Simulation summary

## hP12-WB2
r2SCAN results
u_rms,∥c(W, 298 K): 0.041 Å
298 K rms displacement ⟨u_⊥c²⟩^(1/2) of tungsten atoms: 0.044 Å
u_rms,∥c(B, 298 K): 0.060 Å
298 K rms displacement ⟨u_⊥c²⟩^(1/2) of boron atoms: 0.057 Å

## Ba8Ga10O41B12 (No. 2)
r2SCAN results
average partial charge on barium by Bader partitioning: 1.67 e
average partial charge on gallium by Bader partitioning: 1.97 e
average partial charge on boron by Bader partitioning: 2.41 e
average partial charge on oxygen by Bader partitioning: -1.51 e

## TaWGe2Si2 (No. 8)
optB88-vdW results
remark: doubtful: it includes the strain energy of another functional's geometry
formation energy: -0.08 eV atom⁻¹

## ZnSr2Ge2OS6 (No. 113)
r2SCAN results
average partial charge on strontium by Bader partitioning: 1.59 e
average partial charge on zinc by Bader partitioning: 0.99 e
average partial charge on germanium by Bader partitioning: 1.66 e
average partial charge on oxygen by Bader partitioning: -1.33 e
average partial charge on sulfur by Bader partitioning: -1.03 e

## La4Si2O7S3 (No. 141), substitutional magnesium impurity at the lanthanum site, Wyckoff site 16h, x = 0, y = 0.01, z = 0.34
DD-RSH-CAM results
(+/−) CTL above the VBM: 1.45 eV
(+/−) CTL below the CBM: 2.98 eV

## AuNb3Ta4 (No. 47)
r2SCAN results
unscreened plasma energy of the conduction electrons: 5.17 eV
smallest principal Drude plasma energy ħω_p: 4.43 eV
position of the lowest plasmon resonance: 20.91 eV
−Re(ε)/Im(ε) at a wavelength of 633 nm: 0.43
solar energy absorption of an opaque layer: 33 %
luminous transmittance of a 10 nm thick film: 23 %

## Ir2PdF9 (No. 150), at a temperature of 300 K
r2SCAN results
κ_ph ∥ a: 3.1 W/(m·K)
κ_lat (b axis): 3.1 W/(m·K)
lattice part of the thermal conductivity along c: 5.5 W/(m·K)

## SrNiSi2O6 (C2/c), at 300 K
r2SCAN+U results
size of cubic forces relative to harmonic forces in per cent for classical thermal motion: 14
four-phonon percentage of the total scattering rate of heat-carrying phonons: 6
Wigner coherence term as a percentage of total κ_L: 7

## HfPS (No. 71)
r2SCAN results
calculated band gap with SOC: 0.00 eV

## Ru5Ge (No. 164), at the lattice parameters of Fe5Ge
PBEsol results
density of states within about 0.2 eV of the Fermi energy: 0.867 states/eV per atom

## Ba5Pd6 (Cmmm)
r2SCAN results
volume: 29.3 Å³/atom

## InCe2Br8 (No. 12)
r2SCAN+U results
volume: 34.3 Å³/atom

## AlInCa2Se5 (No. 36)
r2SCAN+rVV10 results
magnitude of the Al quadrupole coupling constant: 4.44 MHz
highest Al NQR frequency: 1.25 MHz

## CuNb7 (No. 123)
r2SCAN results
remark: without LO-TO splitting
highest optical phonon frequency at Γ: 248 cm-1

## OsRhYb2O6 (No. 12)
r2SCAN results
volume magnetization μ_0M: 0.30 T
spin polarisation P(E_F): -100 %

## Bi2OS2 (Ibam)
r2SCAN+rVV10 shifted to the HSE06 gap results
calculated absorption onset energy minus bandgap: 0.40 eV
direct absorption edge (α = 10 μm⁻¹): 2.51 eV
direct contribution to the absorption coefficient at 589 nm: 0.00 per μm
maximum theoretical PV efficiency for a 0.5-micrometer-thick absorber (direct absorption only): 13.0 %